First-principles data

Task: estimate the GGA-PBEsol result for Sc<sub>4</sub>Se<sub>3</sub>STe<sub>2</sub> in #5 (+1% biaxial strain in the (010) plane).
Answer: lowest zone-center optical phonon frequency (negative if imaginary) 28.22 1/cm

Task: estimate the r2SCAN meta-GGA result for Co<sub>2</sub>Ni<sub>4</sub>In<sub>2</sub>BC in #139.
Answer: lowest zone-center optical phonon frequency (negative if imaginary) 79.73 1/cm

Q: What does GGA-PBEsol give for Cs<sub>4</sub>MoS<sub>4</sub> in #215?
A: The lowest zone-center optical phonon frequency (negative if imaginary) is 28.04 1/cm.

Q: What does GGA-PBEsol give for NbW<sub>3</sub> in #123?
A: The lowest zone-center optical phonon frequency (negative if imaginary) is 150.4 1/cm.

Task: estimate the GGA-PBEsol result for BaCaIrAgN in Imma (+1% biaxial strain in the (001) plane, other dimensions held).
Answer: lowest zone-center optical phonon frequency (negative if imaginary) 16.75 1/cm

Q: What does GGA-PBEsol give for InAsO<sub>3</sub> in #160?
A: The lowest zone-center optical phonon frequency (negative if imaginary) is 117.8 1/cm, the relative permittivity ε<sub>r</sub> (electronic contribution, averaged over directions) is 3.859, the static refractive index n(0) averaged over directions is 1.964 and the birefringence (n<sub>e</sub> − n<sub>o</sub>) is -0.057.

Task: estimate the r²SCAN+rVV10 result for Ni<sub>4</sub>TeS<sub>3</sub> in #6.
Answer: lowest zone-center optical phonon frequency (negative if imaginary) 73.10 1/cm

Q: What does HSE06 hybrid DFT give for CaYCuZn in #216?
A: The lowest zone-center optical phonon frequency (negative if imaginary) is 71.14 1/cm.

Task: estimate the HSEsol result for CsRb<sub>2</sub>BiF<sub>6</sub> in #146.
Answer: lowest zone-center optical phonon frequency (negative if imaginary) 62.39 1/cm

Task: estimate the HSE06 hybrid DFT result for LiYAuGa in #216.
Answer: lowest zone-center optical phonon frequency (negative if imaginary) 78.24 1/cm

Task: estimate the optPBE-vdW result for InAl<sub>2</sub>B<sub>2</sub>N<sub>5</sub> in #44.
Answer: lowest zone-center optical phonon frequency (negative if imaginary) 129.2 1/cm

Task: estimate the GGA-PBEsol result for Al<sub>4</sub>PAs<sub>2</sub>Sb in #160.
Answer: lowest zone-center optical phonon frequency (negative if imaginary) 46.67 1/cm

Q: What does PET-MAD-S 1.6 (machine-learned potential) give for Al<sub>2</sub>AsSb in #31?
A: The lowest zone-center optical phonon frequency (negative if imaginary) is 62.29 1/cm, the average κ<sub>L</sub> at 300 K is 33.16 W/(m·K) and the Tr(κ<sub>L</sub>)/3 at 300 K with zero isotopic mass variance is 33.73 W/(m·K).

Q: What does HSE06+D3(BJ) give for SO3 in P21/c (+1% biaxial strain in the (010) plane)?
A: The lowest zone-center optical phonon frequency (negative if imaginary) is 38.78 1/cm.

Task: estimate the GGA-PBEsol result for Zr<sub>2</sub>InB<sub>2</sub> in #65.
Answer: lowest zone-center optical phonon frequency (negative if imaginary) 123.0 1/cm

Task: estimate the GGA-PBEsol result for YCd<sub>2</sub>PO<sub>6</sub> in #148.
Answer: lowest zone-center optical phonon frequency (negative if imaginary) 63.44 1/cm, relative permittivity ε<sub>r</sub> (electronic contribution, averaged over directions) 4.770, static refractive index n(0) averaged over directions 2.184 and birefringence (n<sub>e</sub> − n<sub>o</sub>) -0.062

Q: What does GGA-PBEsol give for Al<sub>2</sub>BAs<sub>3</sub> in #119 (on the lattice of Al2BP3)?
A: The lowest zone-center optical phonon frequency (negative if imaginary) is 43.83 1/cm.

Task: estimate the PET-MAD-S 1.6 (machine-learned potential) result for ZnLuGaSe<sub>2</sub>STe in #1.
Answer: lowest zone-center optical phonon frequency (negative if imaginary) 46.96 1/cm

Q: What does r2SCAN meta-GGA give for ZnCd<sub>2</sub>C<sub>3</sub>N<sub>6</sub> in #12 (+1% biaxial strain in the (010) plane)?
A: The lowest zone-center optical phonon frequency (negative if imaginary) is 84.36 1/cm, the relative permittivity ε<sub>r</sub> (electronic contribution, averaged over directions) is 4.263 and the static refractive index n(0) averaged over directions is 2.065.

Q: What does r2SCAN meta-GGA give for Mg<sub>4</sub>TaNbN<sub>6</sub> in #8 (+2.4% biaxial strain in the (100) plane, other dimensions held)?
A: The lowest zone-center optical phonon frequency (negative if imaginary) is 153.3 1/cm, the relative permittivity ε<sub>r</sub> (electronic contribution, averaged over directions) is 5.055 and the static refractive index n(0) averaged over directions is 2.248.

Task: estimate the MACE-MPA-0 (machine-learned potential) result for TiNbVW in #216 (at 3 GPa).
Answer: lowest zone-center optical phonon frequency (negative if imaginary) 159.7 1/cm

Q: What does GGA-PBEsol give for Hg<sub>4</sub>Se<sub>3</sub>Te in #160 (on the lattice of Cd4Se3Te)?
A: The lowest zone-center optical phonon frequency (negative if imaginary) is 15.53 1/cm.

Task: estimate the PET-OMat-S (machine-learned potential) result for TiRu<sub>5</sub>Al<sub>4</sub> in #123.
Answer: lowest zone-center optical phonon frequency (negative if imaginary) 76.95 1/cm

Task: estimate the GGA-PBEsol result for CdSnS2 in R-3m (on the lattice of PbSnS2).
Answer: lowest zone-center optical phonon frequency (negative if imaginary) -73.95 1/cm